Calculated properties

## Nb4CoP (niobium cobalt phosphide) (space group #124)
MACE-MPA-0 (machine-learned potential) results
conventional cell volume (Z = 2): 189.5 Å³
volume per atom: 15.79 Å³

## intermetallic Mg14MnAl (space group #38)
r2SCAN meta-GGA results
cell volume: 686.7 Å³
number of formula units Z: 2

## As2BIn (space group #160)
PET-MAD-S 1.6 (machine-learned potential) results
cell volume V (hexagonal axes, 12 atoms): 245.8 Å³

## Rb2SbCl6 (space group P4/mmm)
HSEsol results
unit cell volume: 531.5 Å³
number of atoms in the cell: 18

## Cd3ZnS4 (space group I-42m)
r2SCAN+rVV10 results
unit cell volume: 375.4 Å³
number of formula units Z: 2
volume per atom: 23.46 Å³

## SnZn4Te5 (tin zinc telluride) (space group #156)
r2SCAN+rVV10 results
unit cell volume: 615.7 Å³
number of formula units Z: 2

## CrGeO4 (space group I41md)
r2SCAN+rVV10 results
unit cell volume: 223.2 Å³
number of formula units Z: 4

## SrTaTe3 (strontium tantalum telluride) (space group #194)
GGA-PBEsol results
cell volume V: 300.8 Å³
number of atoms in the cell: 10

## intermetallic TaAgZnIn (space group #99)
HSE06 hybrid DFT results
conventional cell volume: 70.55 Å³
number of atoms in the cell: 4

## CoNi2O8P2 (space group #4)
r2SCAN+U results
unit cell volume (26 atoms): 282.6 Å³
volume per atom: 10.87 Å³

## GaCl3 (space group R-3)
r2SCAN+rVV10 results
unit cell volume (hexagonal axes): 546.0 Å³
number of formula units Z: 6

## AuNi3Sn4 (space group P2/m)
PET-OMat-S (machine-learned potential) results
cell volume (Z = 1): 150.8 Å³

## BCsK2S5Sn (space group #15)
r2SCAN+rVV10 results
cell volume: 2240 Å³
number of formula units Z: 8

## Al2As4HgSi (space group #121)
HSE06 hybrid DFT results
volume of the unit cell (16 atoms): 373.8 Å³

## intermetallic LiCaAuAl (space group #216)
GGA-PBE results
unit cell volume: 302.9 Å³
number of atoms in the cell: 16

## magnesium molybdate (MgMoO4) (space group #14)
GAM results
cell volume: 643.7 Å³
number of formula units Z: 4
volume per atom: 26.82 Å³

## Mo2SSe3 (space group #187)
GFN1-xTB (tight binding) results
remark: doubtful: it relaxed to a cell whose proportions differ from the given one's by over 8%
cell volume V: 235.2 Å³
number of formula units Z: 2
volume per atom: 19.60 Å³

## Ag2Ba2CS (space group #187)
r2SCAN meta-GGA results
conventional cell volume: 143.3 Å³
number of formula units Z: 1

## SrMn2Ge (strontium manganese germanide) (space group #33)
r2SCAN meta-GGA results
unit cell volume (Z = 4): 352.8 Å³

## Cu2HgIn2S5 (copper mercury indium sulfide) (space group #8)
r2SCAN+rVV10 results
volume of the conventional unit cell (20 atoms): 436.4 Å³

## intermetallic NbW2Mo5 (space group #139)
r2SCAN meta-GGA results
volume of the conventional unit cell (Z = 2): 255.2 Å³
volume per atom: 15.95 Å³

## Ta6Ru7 (space group R-3m)
PET-MAD-S 1.6 (machine-learned potential) results
unit-cell volume (hexagonal axes): 619.0 Å³
number of formula units Z: 3

## Ca2MgN6Na4Si2 (space group #12)
r2SCAN meta-GGA results
unit cell volume (Z = 2): 380.1 Å³

## CsScIn2Br6 (space group P21/c)
r2SCAN+rVV10 results
unit cell volume (20 atoms): 698.0 Å³

## titanium nitride (TiN) (space group #189)
r2SCAN meta-GGA results
cell volume (Z = 3): 62.79 Å³
volume per atom: 10.46 Å³

## CdHgZnTe3 (cadmium mercury zinc telluride) (space group #156)
GGA-PBE results
unit cell volume: 204.8 Å³
number of formula units Z: 1
volume per atom: 34.13 Å³

## intermetallic Ni2Ga2Al (space group #164)
r2SCAN meta-GGA results
unit cell volume (Z = 1): 67.50 Å³

## intermetallic Co2AgNi (space group #123)
MACE-MPA-0 (machine-learned potential) results
volume of the unit cell: 50.73 Å³
number of atoms in the cell: 4

## HfZr3Zn2 (space group P4mm)
GGA-PBEsol results
cell volume V: 117.2 Å³
number of atoms in the cell: 6

## Fe2SeTe (space group #187)
GGA-PBE results
unit-cell volume: 70.08 Å³
number of formula units Z: 1

## Ge3Si (space group #44)
r2SCAN meta-GGA results
unit cell volume: 353.9 Å³
number of atoms in the cell: 16

## ZnAl10O16 (zinc aluminum oxide) (space group #160)
r2SCAN+rVV10 results
unit cell volume (hexagonal axes): 747.6 Å³
number of formula units Z: 3
volume per atom: 9.230 Å³